First-principles data

With r2SCAN with HSE06 band edges, we obtain for the $\mathrm{W_{Mg}}$ defect in Mg$_3$WN$_4$ (magnesium tungsten nitride) (Pmn2$_1$) (4b site (0.25, 0.33, 0.5), under growth conditions most favorable to the defect) a formation energy in the 0 charge state with the Fermi level at the valence band maximum of 4.91 eV and a formation energy in the -1 charge state with the Fermi level at the valence band maximum of 9.03 eV.

With r2SCAN meta-GGA, we obtain for Mg$_2$Pt$_4$CuSi$_3$ (magnesium platinum copper silicide) (P$\bar{4}$m2) a closest Pt–Si contact distance of 2.29 angstrom, a closest Pt–Cu contact distance of 2.54 angstrom and a closest Mg–Pt contact distance of 2.83 angstrom.

Calculations on CoPdSi (F-43m) with SOGGA yield a compression modulus of 200 GPa.

Calculations on Ac$_3$OsBr$_3$ (actinium osmium bromide) (P2$_1$/m) with r2SCAN+rVV10 yield an Ac 6d projected DOS at the Fermi level (states/eV per Ac atom) of 0.084, an Ac 5f projected DOS at the Fermi level (states/eV per Ac atom) of 0.009, an Os 5d projected DOS at the Fermi level (states/eV per Os atom) of 0.016 and a Br 4p projected DOS at the Fermi level (states/eV per Br atom) of 0.005.